DFT results

Within r2SCAN meta-GGA, Ta6C3N (R3) is found to have a cell volume V (hexagonal axes, Z = 3) of 379.6 Å³ and a volume per atom of 12.65 Å³.
RbKSi2 (I41/acd) was studied in r2SCAN meta-GGA, where its volume of the conventional unit cell (64 atoms) equals 2048 Å³ and its volume per atom equals 32.00 Å³.
AsCl5 (Pmmn) was studied in rev-vdW-DF2, where its volume of the conventional unit cell equals 334.6 Å³ and its number of formula units Z equals 2.
Within DFT-LDA, ordered CdSe0.25Te0.75 (Cm) is found to have a volume of the conventional unit cell (16 atoms) of 512.1 Å³.
InCu3Au4Sn4 intermetallic (C2/m) was studied in GGA-PBEsol, where its unit cell volume (24 atoms) equals 456.5 Å³ and its volume per atom equals 19.02 Å³.
Y3TaO7 (C2221) was studied in HSE06 hybrid DFT, where its volume of the unit cell equals 583.4 Å³, its number of formula units Z equals 4 and its volume per atom equals 13.26 Å³.
Fe5IrCo8 (Amm2) was studied in r2SCAN meta-GGA, where its conventional cell volume (28 atoms) equals 322.0 Å³ and its volume per atom equals 11.50 Å³.
Within r2SCAN+rVV10, KCaPu2Br8 (potassium calcium plutonium bromide) (P2/m) is found to have a volume of the unit cell of 423.4 Å³ and a number of atoms in the cell of 12.
CrO6SrTe (P-42_1m) was studied in r2SCAN+U+rVV10, where its unit cell volume equals 262.3 Å³ and its number of atoms in the cell equals 18.
Within r2SCAN meta-GGA, La2RhCuZn4 intermetallic (Amm2) is found to have a conventional cell volume of 309.0 Å³ and a number of formula units Z of 2.
tetragonal WSi2 (I4/mmm) was studied in DFT-LDA, where its volume of the conventional unit cell (6 atoms) equals 78.83 Å³.
Within r2SCAN meta-GGA, Li2CuSn intermetallic (Fm-3m) is found to have a unit cell volume (16 atoms) of 244.0 Å³ and a volume per atom of 15.25 Å³.
Within GGA-PBE, Co3NiB2 (cobalt nickel boride) (Fmm2) is found to have a unit-cell volume of 208.2 Å³ and a number of atoms in the cell of 24.
Within GGA-PBE, hcp Fe is found to have a unit cell volume (2 atoms) of 20.40 Å³.
Sr2Nb2O5 (I4/mmm) was studied in r2SCAN meta-GGA, where its volume of the conventional unit cell equals 1022 Å³, its number of formula units Z equals 8 and its volume per atom equals 14.19 Å³.
Pt6InGe (platinum indium germanide) (Fmmm) was studied in SevenNet-0 (machine-learned potential), where its volume of the unit cell (32 atoms) equals 518.8 Å³.
Within GGA-PBEsol, NbReSi (niobium rhenium silicide) (P-62m) is found to have a cell volume V (Z = 3) of 131.9 Å³.
Sc2Cd3In3 intermetallic (Pmmm) was studied in r2SCAN meta-GGA, where its cell volume V (8 atoms) equals 174.2 Å³ and its volume per atom equals 21.77 Å³.
Within r2SCAN meta-GGA, BC2La2 (C2/m) is found to have a volume of the conventional unit cell of 173.4 Å³ and a number of formula units Z of 2.
Within r2SCAN meta-GGA, Ho3WB7 (holmium tungsten boride) (Cmcm) is found to have a unit cell volume (Z = 4) of 516.6 Å³.
MoMnAs (F-43m) was studied in GGA-PBEsol, where its unit-cell volume equals 173.8 Å³ and its number of formula units Z equals 4.
Ga4TeSe3 (P3m1) was studied in DFT-LDA, where its unit cell volume (16 atoms) equals 397.5 Å³.
Cd4S2SeTe (Cmmm) was studied in GGA-PBE, where its cell volume equals 383.2 Å³ and its number of atoms in the cell equals 16.
Within GGA-PBEsol, Be4CdSTe6Zn2 (Cm) is found to have a cell volume V (Z = 2) of 667.4 Å³ and a volume per atom of 23.84 Å³.